First-principles data

cubic PbTe(100)/tetragonal MgF<sub>2</sub>(100) stack by r2SCAN+rVV10 with HSE06 band edges -> VBO (PbTe − MgF<sub>2</sub>) 6.43 eV, CBO (PbTe − MgF<sub>2</sub>) -2.81 eV
Fm-3m PbSe(111) on F-43m InP(111)A, fit 4 by r2SCAN+rVV10 with HSE06 band edges -> VBO (PbSe − InP) 0.582 eV, CBO (PbSe − InP) -0.489 eV
cubic MgS(100)/orthorhombic Ca<sub>3</sub>GeO(121) stack by r2SCAN+rVV10 with HSE06 band edges -> VBO (MgS − Ca<sub>3</sub>GeO) -3.62 eV, CBO (MgS − Ca<sub>3</sub>GeO) -0.399 eV
rhombohedral ZnSnO<sub>3</sub>(11-20)/tetragonal NiF<sub>2</sub>(100) stack by r2SCAN+rVV10 with HSE06 band edges -> VBO (ZnSnO<sub>3</sub> − NiF<sub>2</sub>) -0.0190 eV, CBO (ZnSnO<sub>3</sub> − NiF<sub>2</sub>) -2.86 eV
cubic HfO<sub>2</sub>(111)/rhombohedral Bi<sub>2</sub>Se<sub>3</sub>(0001) stack by r2SCAN+rVV10 with HSE06 band edges -> VBO (HfO<sub>2</sub> − Bi<sub>2</sub>Se<sub>3</sub>) -1.85 eV
monoclinic ZrSe<sub>3</sub>(001)/monoclinic La<sub>2</sub>Si<sub>2</sub>O<sub>7</sub>(011) stack by r2SCAN+rVV10 with HSE06 band edges -> VBO (ZrSe<sub>3</sub> − La<sub>2</sub>Si<sub>2</sub>O<sub>7</sub>) 0.195 eV, CBO (ZrSe<sub>3</sub> − La<sub>2</sub>Si<sub>2</sub>O<sub>7</sub>) -5.81 eV
P42/mnm SnO2(100) on Fd-3m MgAl2O4(110) by r2SCAN+rVV10 with HSE06 band edges -> VBO (SnO<sub>2</sub> − MgAl<sub>2</sub>O<sub>4</sub>) -0.64 eV, CBO (SnO<sub>2</sub> − MgAl<sub>2</sub>O<sub>4</sub>) -5.06 eV
F-43m ZnTe(110) on Ia-3 Y2O3(110) by r2SCAN+rVV10 with HSE06 band edges -> VBO (ZnTe − Y<sub>2</sub>O<sub>3</sub>) 2.37 eV, CBO (ZnTe − Y<sub>2</sub>O<sub>3</sub>) -1.27 eV
monoclinic ScAl<sub>3</sub>N<sub>4</sub>(010) [wurtzite (11-20)]/monoclinic AlGa<sub>3</sub>N<sub>4</sub>(010) [wurtzite (11-20)] stack by r2SCAN+rVV10 with HSE06 band edges -> VBO (ScAl<sub>3</sub>N<sub>4</sub> − AlGa<sub>3</sub>N<sub>4</sub>) -0.521 eV, CBO (ScAl<sub>3</sub>N<sub>4</sub> − AlGa<sub>3</sub>N<sub>4</sub>) 0.786 eV
orthorhombic InI(010)/4H SiC(10-10) stack by r2SCAN+rVV10 with HSE06 band edges -> VBO (InI − SiC) 0.86 eV, CBO (InI − SiC) -0.86 eV
R3m CsGeI3(11-20) on I-42d CdSnAs2(110) by r2SCAN+rVV10 with HSE06 band edges -> VBO (CsGeI<sub>3</sub> − CdSnAs<sub>2</sub>) -0.53 eV, CBO (CsGeI<sub>3</sub> − CdSnAs<sub>2</sub>) 0.35 eV
cubic InP(110)/zinc-blende AlSb(110) stack by r2SCAN+rVV10 with HSE06 band edges -> VBO (InP − AlSb) -0.69 eV
hexagonal MoSe<sub>2</sub>(0001)/trigonal CaMg<sub>2</sub>Sb<sub>2</sub>(0001) stack, coincidence cell 2 by r2SCAN+rVV10 with HSE06 band edges -> VBO (MoSe<sub>2</sub> − CaMg<sub>2</sub>Sb<sub>2</sub>) -1.10 eV, CBO (MoSe<sub>2</sub> − CaMg<sub>2</sub>Sb<sub>2</sub>) -0.877 eV
cubic ZnS(110)/monoclinic Nb<sub>2</sub>O<sub>5</sub>(100) stack by r2SCAN+rVV10 with HSE06 band edges -> VBO (ZnS − Nb<sub>2</sub>O<sub>5</sub>) 2.21 eV, CBO (ZnS − Nb<sub>2</sub>O<sub>5</sub>) 1.51 eV
rhombohedral CaCN<sub>2</sub>(11-20)/cubic Ge(110) stack by r2SCAN+rVV10 with HSE06 band edges -> VBO (CaCN<sub>2</sub> − Ge) -2.56 eV, CBO (CaCN<sub>2</sub> − Ge) 1.62 eV
chalcopyrite CuAlTe<sub>2</sub>(110)/cubic CdSe(110) stack by r2SCAN+rVV10 with HSE06 band edges -> VBO (CuAlTe<sub>2</sub> − CdSe) 0.88 eV
cubic Si(111)/tetragonal CuInS<sub>2</sub>(101) stack, coincidence cell 3 by r2SCAN+rVV10 with HSE06 band edges -> VBO (Si − CuInS<sub>2</sub>) 0.521 eV, CBO (Si − CuInS<sub>2</sub>) 0.449 eV; vs experiment: the interface of Si with CuInS2: valence band offset = 0.08 eV (in size, core-level XPS)
orthorhombic Sb<sub>2</sub>Se<sub>3</sub>(100)/hexagonal LaSeF(10-10) stack by r2SCAN+rVV10 with HSE06 band edges -> VBO (Sb<sub>2</sub>Se<sub>3</sub> − LaSeF) -0.104 eV, CBO (Sb<sub>2</sub>Se<sub>3</sub> − LaSeF) -1.21 eV
cubic InP(100)/tetragonal CdGeAs<sub>2</sub>(100) stack, coincidence cell 3 by DFT-HSE06 (remark: not checked against measurements) -> VBO (InP − CdGeAs<sub>2</sub>) -0.47 eV, CBO (InP − CdGeAs<sub>2</sub>) 0.46 eV
tetragonal BaS<sub>3</sub>(101)/cubic Cs<sub>2</sub>TeBr<sub>6</sub>(111) stack by r2SCAN+rVV10 with HSE06 band edges -> VBO (BaS<sub>3</sub> − Cs<sub>2</sub>TeBr<sub>6</sub>) 1.65 eV, CBO (BaS<sub>3</sub> − Cs<sub>2</sub>TeBr<sub>6</sub>) 1.66 eV
hexagonal In<sub>2</sub>Se<sub>3</sub>(10-10)/rhombohedral RbLaO<sub>2</sub>(0001) stack by r2SCAN+rVV10 with HSE06 band edges -> VBO (In<sub>2</sub>Se<sub>3</sub> − RbLaO<sub>2</sub>) -0.776 eV, CBO (In<sub>2</sub>Se<sub>3</sub> − RbLaO<sub>2</sub>) -3.66 eV
cubic LaN(100)/cubic SrZrO<sub>3</sub>(100) stack by r2SCAN+rVV10 with HSE06 band edges -> VBO (LaN − SrZrO<sub>3</sub>) 1.56 eV, CBO (LaN − SrZrO<sub>3</sub>) -2.64 eV
cubic ZnGa<sub>2</sub>O<sub>4</sub>(111)/orthorhombic Zn<sub>2</sub>SnO<sub>4</sub>(011) [spinel (111)] stack, coincidence cell 2 by r2SCAN+rVV10 with HSE06 band edges -> VBO (ZnGa<sub>2</sub>O<sub>4</sub> − Zn<sub>2</sub>SnO<sub>4</sub>) 0.633 eV, CBO (ZnGa<sub>2</sub>O<sub>4</sub> − Zn<sub>2</sub>SnO<sub>4</sub>) 2.24 eV
zinc-blende ZnTe(110)/orthorhombic Si<sub>2</sub>N<sub>2</sub>O(100) stack by r2SCAN+rVV10 with HSE06 band edges -> VBO (ZnTe − Si<sub>2</sub>N<sub>2</sub>O) 2.01 eV, CBO (ZnTe − Si<sub>2</sub>N<sub>2</sub>O) -2.61 eV